Calculated properties

tetragonal ordered In0.75Ga0.25P [I-42m]; r2SCAN+rVV10; net magnetic moment μ 0.00 μB per atom
tetragonal MnRh3Ga4 [P4/mmm]; r2SCAN; net magnetic moment μ 0.34 μB per atom
tetragonal VW2Ir9 [P4/mmm]; r2SCAN; net magnetic moment μ 0.07 μB per atom
Bi2MgO6 [P42/mnm]; r2SCAN; net magnetic moment μ 0.00 μB per atom
monoclinic USn2F8 [C2/m]; r2SCAN+rVV10; net magnetic moment μ 0.18 μB per atom
Rb2KRuF6 [Fm-3m]; MN15-L; net magnetic moment μ 0.10 μB per atom
La3FeO7 [Cmcm]; r2SCAN+U; net magnetic moment μ 0.29 μB per atom
trigonal Li5GaS4 [P3121]; r2SCANh; net magnetic moment μ 0.00 μB per atom
cubic MnPd2Cu [Fm-3m]; r2SCAN; net magnetic moment μ 1.16 μB per atom
triclinic Hg2Mo2O7 [P-1]; PBEsol; net magnetic moment μ 0.00 μB per atom
chalcopyrite magnesium germanium arsenide; HSEsol; net magnetic moment μ 0.00 μB per atom
orthorhombic MgNi14Ir [Amm2]; r2SCAN; net magnetic moment μ 0.62 μB per atom